Computed values

Within PBE0, NaCl-type LuN is found to have a unit cell volume of 107.8 Å³, a number of formula units Z of 4 and a volume per atom of 13.47 Å³.
AlAgTe2O8 [C2/m, #12] was studied in DFT-PBEsol, where its unit cell volume equals 346.4 Å³ and its number of formula units Z equals 2.
Within DFT-r2SCAN, Cu6ZrWS8 [F-43m] is found to have a unit cell volume (Z = 4) of 1329 Å³ and a volume per atom of 20.77 Å³.
Within DFT-PBEsol, In2AlPAs2 [P-3m1] is found to have a unit cell volume (Z = 1) of 122.4 Å³.